Calculated properties

Task: estimate the PBE+D3(BJ) result for AlBAs2 (P3m1).
Answer: conventional cell volume (12 atoms) 210.2 Å³ and volume per atom 17.51 Å³

Q: What does PBEsol give for W2Ni (Fm-3m)?
A: The cell volume is 186.5 Å³ and the number of formula units Z is 4.